Ni(111) on TaN-ended TaN(11−21) (ε-TaN structure) by r2SCAN+rVV10 => W_sep 3.38 J m⁻², adhesion energy W_ad (capped at twice the metal's surface energy) 3.38 J m⁻², equilibrium wetting angle θ_eq 68.3 deg, equilibrium interface separation d_eq 1.93 Å